Simulation summary

formula  space group  theory  result
Co2GaGe  Fm-3m  PBEsol+DMFT  electronic heat capacity coefficient γ 26.392 mJ/(mol K²)
BaNNbO2  P4mm  DFT-r2SCAN  lowest optical phonon at the zone centre (negative if imaginary) 135.7 cm⁻¹; mean linear thermal expansion coefficient at 300 K 8.209 10⁻⁶/K; mean Grüneisen parameter at 300 K 0.865; heat capacity at constant pressure at 300 K 100.55 J/(mol K); entropy at 298.15 K 114.00 J/(mol K)